First-principles data

## SnGeSi in P-3m1
DFT-HSE06 results
remark: doubtful
calculated band gap: 0.27 eV